Compound & Space group & Functional & Cell volume per atom [Å3/atom] \\
\hline
NpLi3O4 & I4/mmm, no. 139 & r2SCAN & 10.4 \\